Simulation summary

According to r2SCAN+U, CaCuGe$_2$O$_6$ in C2/c has an energy above the ground-state hull of 34 meV/atom and a mass density of 4.79 g/cm^3.
At the r2SCAN+rVV10 level, La$_6$SbP$_3$S$_2$ in C2/m shows a DOS-weighted average of E − E$_F$ over occupied Sb 5p states of -2.10 eV, an electron occupation of the 3p subshell per phosphorus atom of 3.8, a DOS-weighted average of E − E$_F$ over occupied P 3p states of -2.52 eV, an electron occupation of the 3p subshell per sulfur atom of 4.6 and a DOS-weighted average of E − E$_F$ over occupied S 3p states of -4.19 eV.
According to r2SCAN+rVV10, amorphous Si$_{0.66}$La$_{0.34}$O$_{1.83}$ (remark: a learned potential made the glass) has a ρ of 3.899 g/cm^3, an elastic modulus (E) of 75.843 GPa, a mean cationic coordination number ⟨CN⟩ of 5.028, an avg. bond length of 2.046 Å and an energy of formation ΔE$_f$ of -3.279 eV per atom.
At the r2SCAN with HSE06 band edges level, the Pt$_3$Ag/SiO$_2$ interface (remark: a learned potential made the glass; doubtful) shows a p-type Schottky barrier of 4.808 eV.
At the r2SCAN level, MgHfO3 in R3c (remark: signs depend on the cell's orientation) shows a piezoelectric tensor component e$_{15}$ of 0.62 C/m2, a piezoelectric tensor component e$_{22}$ of 0.35 C/m2, a piezoelectric tensor component e$_{31}$ of -0.68 C/m2 and a piezoelectric tensor component e$_{33}$ of -0.35 C/m2.
At the r2SCAN+U level, Fe2PdO5 in C2/c (at 600 K) shows a phonon frequency at 50% of cumulative κ$_{lat}$ (grain size 100 nm) of 89 cm⁻¹ and a phonon frequency at 90% of cumulative κ$_{lat}$ (grain size 100 nm) of 246 cm⁻¹.
At the r2SCAN with spin–orbit coupling level, valence-band holes in La$_3$Ta$_2$N$_5$Se$_2$ in I4/mmm (remark: The undoped crystal's own electrons and holes change the coefficient by 10 μV/K or more up to 10¹⁹ per cm³ at 600 K and up to 10²⁰ at 900 K, and the second set's often at heavier doping and lower temperature too. Those values, of which some even have their sign reversed, hang on the gap, and on giving electrons and holes the same relaxation time. r2SCAN usually makes a gap too narrow. HSE06 gives these bands a gap of 0.72 eV) shows a S (900 K, doping 1e+18 cm⁻³) of -82 uV/K, a S (900 K, doping 1e+19 cm⁻³) of 69 uV/K, a S (900 K, doping 1e+20 cm⁻³) of 231 uV/K and a S (900 K, doping 1e+21 cm⁻³) of 123 uV/K.
According to r2SCAN, HfMnP in Pnma has a bandwidth of the spin-wave dispersion of 379 meV.
At the r2SCAN level, BaMgAg$_2$Zn in Imm2 shows a hyperbolic spectral bandwidth Δ(ħω) of 0.00 eV and an avg. Im ε$_{inter}$ for λ from 800 to 2500 nm of 46.
At the PBEsol level, PbMgSnTe$_3$ in Imm2 shows a lowest optical phonon frequency at Γ (imaginary shown as negative) of 39.89 cm⁻¹.
At the r2SCAN with HSE06 band edges level, interstitial Sc in ScInO3 in R-3 (remark: further charges may be stable) shows an E(+3/+2) - E$_{VBM}$ of 3.86 eV, an E$_{CBM}$ - E(+3/+2) of 1.01 eV, an E(+2/+1) - E$_{VBM}$ of 4.63 eV and an E$_{CBM}$ - E(+2/+1) of 0.25 eV.
According to r2SCAN+rVV10 shifted to the HSE06 gap, Si$_2$C$_3$H$_6$Cl$_4$ in P$\bar{1}$ has a real part of the refractive index at 589 nm with the electric field 43° off the b axis of 1.66, a RI at 589 nm (31° from the c axis) of 1.70 and a real part of the refractive index at 589 nm with the electric field 28° off the a axis of 1.71.
At the PET-OMat-S (machine-learned potential) level, KCaI3 in R-3 shows a V/N of 46.8 Å³/atom.
According to r2SCAN with spin–orbit coupling, K2Te in Fm-3m has a spin splitting ΔE$_{VB}$ of 0.00 meV, a valence-band spin-splitting coefficient α of 0.00 eV Å, a spin-splitting energy ΔE (CB) of 0.00 meV and a spin-splitting coefficient α$_{CB}$ of 0.00 eV Å.
According to PBEsol, at the ground state's structure, Cs$_3$Y$_2$I$_9$ in P$\bar{3}$m1 has a Ce(III) 5d level depth below E$_C$ (est.) of 0.58 eV.
According to r2SCAN, Y$_4$ZnC$_2$S in P$\bar{6}$m2 has a largest spin magnetic moment in an atom-centered sphere of 0.21 μ_B.